r²SCAN+D4 predicts that Ge4Se3S (space group P-1) has a unit-cell volume (16 atoms) of 372.8 Å³.
BLYP gives ZrRh (space group Cmcm) a unit-cell volume (16 atoms) of 306.2 Å³.
DFT-r2SCAN gives LiMg<sub>2</sub>AgC<sub>6</sub> (space group P-1) a unit-cell volume of 305.8 Å³ and a number of formula units Z of 2.
DFT-r2SCAN gives CaAuZn (space group Pnma) a unit-cell volume (12 atoms) of 253.0 Å³.
r²SCAN+rVV10 predicts that WOF<sub>3</sub> (space group P4<sub>2</sub>/mnm) has a unit-cell volume of 251.8 Å³ and a number of atoms in the cell of 20.
LAK gives LaIr<sub>2</sub>SnSi (space group I4mm) a unit-cell volume (Z = 2) of 203.6 Å³.
SevenNet-0 (machine-learned potential) predicts that ScAuGa (space group P-62m) has a unit-cell volume of 168.3 Å³ and a number of formula units Z of 3.
PET-OMAD-S (machine-learned potential) predicts that Ga2TeSe4 (space group I4/m) has a unit-cell volume (Z = 2) of 351.9 Å³.
DFT-PBE gives SrMn<sub>4</sub>As<sub>6</sub> (space group P-1) a unit-cell volume (22 atoms) of 413.2 Å³.
DFT (LDA) predicts that Mg2YPt2 (space group I4/mmm) has a unit-cell volume of 189.5 Å³, a number of atoms in the cell of 10 and a volume per atom of 18.95 Å³.
DFT (LDA) gives CuPt-ordered GaAlAs2 (space group R3m) a unit-cell volume (hexagonal axes, 12 atoms) of 267.3 Å³ and a volume per atom of 22.28 Å³.
DFT-r2SCAN gives K<sub>3</sub>Cu<sub>8</sub>S<sub>6</sub> (space group C2/m) a unit-cell volume (34 atoms) of 622.5 Å³.
DFT-r2SCAN predicts that TiVAlN (space group P6<sub>3</sub>mc) has a unit-cell volume (Z = 2) of 98.72 Å³ and a volume per atom of 12.34 Å³.
DFT-r2SCAN gives CaCdVO<sub>3</sub>Te (space group P2<sub>1</sub>) a unit-cell volume (Z = 2) of 286.9 Å³.
DFT-r2SCAN predicts that PbCP2H5I3 (space group Amm2) has a unit-cell volume (24 atoms) of 609.7 Å³ and a volume per atom of 25.41 Å³.
DFT-PBEsol gives Na<sub>2</sub>SnI<sub>4</sub> (space group Cmmm) a unit-cell volume of 520.8 Å³ and a number of atoms in the cell of 14.
DFT-PBEsol predicts that Mo<sub>2</sub>Ru (space group Cmme) has a unit-cell volume of 177.4 Å³ and a number of atoms in the cell of 12.
DFT-r2SCAN predicts that Nb4GaB (space group P4/mcc) has a unit-cell volume (Z = 2) of 184.7 Å³.
DFT-r2SCAN gives α-iron(III) oxide a unit-cell volume (hexagonal axes) of 298.8 Å³, a number of atoms in the cell of 30 and a volume per atom of 9.960 Å³.
DFT-r2SCAN gives SnZrGe2O7 (space group C2) a unit-cell volume (22 atoms) of 300.9 Å³ and a volume per atom of 13.68 Å³.
r²SCAN+D3(BJ) predicts that CaMgSn<sub>2</sub>O<sub>6</sub> (space group Imm2) has a unit-cell volume (20 atoms) of 236.5 Å³.
DFT-r2SCAN gives ScVO4 (space group Cmcm) a unit-cell volume of 312.2 Å³ and a number of atoms in the cell of 24.
DFT-r2SCAN predicts that CsC<sub>9</sub> (space group P6<sub>3</sub>/mmc) has a unit-cell volume of 569.2 Å³, a number of atoms in the cell of 40 and a volume per atom of 14.23 Å³.
DFT-PBEsol predicts that Si<sub>3</sub>SnC<sub>2</sub> (space group P321) has a unit-cell volume of 173.8 Å³ and a number of formula units Z of 2.
PET-OMat-S (machine-learned potential) predicts that MnNi<sub>6</sub>Al (space group P4/mmm) has a unit-cell volume of 89.50 Å³, a number of formula units Z of 1 and a volume per atom of 11.19 Å³.
DFT-PBE predicts that Eu4MnS5 (space group I4) has a unit-cell volume of 473.4 Å³, a number of atoms in the cell of 20 and a volume per atom of 23.67 Å³.
DFT-r2SCAN predicts that Ti3MoCu2 (space group P4/mmm) has a unit-cell volume of 88.81 Å³ and a number of formula units Z of 1.
SevenNet-0 (machine-learned potential) gives K<sub>2</sub>TaNbO<sub>6</sub> (space group R-3m) a unit-cell volume (hexagonal axes) of 793.6 Å³ and a number of formula units Z of 6.
DFT-PBEsol predicts that WMoN<sub>2</sub> (space group P3m1) has a unit-cell volume (16 atoms) of 158.8 Å³.
DFT-r2SCAN gives Y<sub>3</sub>ZnAl<sub>2</sub> (space group P-3m1) a unit-cell volume (Z = 2) of 278.0 Å³.
RPBE gives K<sub>2</sub>CuGa<sub>3</sub>Se<sub>6</sub> (space group C2/c) a unit-cell volume of 2776 Å³, a number of formula units Z of 8 and a volume per atom of 28.92 Å³.
LAK predicts that face-centered cubic palladium has a unit-cell volume of 65.31 Å³ and a number of atoms in the cell of 4.